Computed values

* RuO<sub>3</sub> (ruthenium oxide) (P6<sub>3</sub>22): DFT (r2SCAN) nearest neighbours (Ru–O) 1.88 Å
* CdTi(SO<sub>4</sub>)<sub>3</sub> (R3c): DFT (r2SCAN) nearest neighbours (S–O) 1.45 Å, nearest neighbours (Ti–O) 1.94 Å, nearest neighbours (Cd–O) 2.24 Å